First-principles data

When CaPd6Ga12 [R-3m] is calculated with r2SCAN, the reflectance at 450 nm is 67 %, the reflectance at 550 nm is 64 %, the reflectance at 633 nm is 65 % and the reflectance at 650 nm is 65 %.

We ran r2SCAN on a (10-11)-oriented surface of ErMn2 [P63/mmc] (terminated by a half-occupied layer of Mn over Er) and found that its WF is 2.88 eV.

When tetragonal TiGa3(001) on top of cubic TbN(100) is calculated with r2SCAN+rVV10, the shortest distance across the interface is 1.95 Å and the interfacial dipole is 1.44 eV.

When R-3m Bi2Te2S(0001) on Pmna PdP2O6(210) is calculated with r2SCAN+rVV10 with HSE06 band edges, the valence band offset Ev(Bi2Te2S) − Ev(PdP2O6) is 1.56 eV and the conduction band offset Ec(Bi2Te2S) − Ec(PdP2O6) is -2.16 eV.

We ran r2SCAN on ScFe4Ga [F-43m] and found that its bulk modulus K is 96 GPa.

We ran PBEsol on In2GaBP4 [Pmm2] (remark: without LO-TO splitting) and found that its highest-frequency Γ mode without LO–TO splitting is 619 cm^-1.

When Nb5GaSi2 [I4/mcm] is calculated with r2SCAN, the ρλ along the worst axis is 21.2 ×10⁻¹⁶ Ω m².

When BaPH [R3m] is calculated with r2SCAN, the average self-force constant of Ba is 60 N/m, the average self-force constant of P is 140 N/m and the average self-force constant of H is 104 N/m.

When TiSiC2 [P3m1] is calculated with LDA, the atomic volume is 11.3 Å³/atom.

We ran r2SCAN on ScHf2B6 [P6/mmm] and found that its magnitude of the Hf quadrupole coupling constant is 838 MHz, its highest zero-field quadrupole resonance frequency of the Hf nuclei is 180 MHz, its main component Vzz of the EFG tensor at B is 0.22 ×10²¹ V/m², its asymmetry parameter η of the B EFG tensor is 0.10, its magnitude of the B quadrupole coupling constant is 0.217 MHz and its highest zero-field quadrupole resonance frequency of the B nuclei is 0.109 MHz.

We ran r2SCAN+rVV10 with HSE06 band edges on N_{Se} in Cd4BeSe5 [I-4] (site 8g at 0.09 0.82 0.78) (remark: further charges may be stable) and found that its charge-state transition level (−1/+1) referenced to the VBM is 0.13 eV and its charge-state transition level (−1/+1) under the CBM is 1.84 eV.

We ran r2SCAN+rVV10 on Al3Sc(111) on TiO2-ended SrTiO3(001) (cubic perovskite structure) and found that its interfacial spacing d is 1.57 Å.

We ran r2SCAN+rVV10 on BaP4Te2 [Pnma] (at 600 K) and found that its median group speed of heat-carrying modes in the direction of poorest heat conduction is 1.3 km s⁻¹ and its median lifetime of the phonons responsible for heat conduction along the hardest heat-flow direction is 6.2 ps.

We ran r2SCAN on Pu2TeF3 [C2/m] and found that its magnetic moment per atom is 1.83 Bohr magnetons per atom.

We ran r2SCAN on WCo5Al4 [P4/mmm] and found that its max. atomic-sphere spin moment ms is 1.27 μB.

When Ni2FeSi [P4/mmm] is calculated with r2SCAN, the DOS at EF is 0.35 per eV per atom.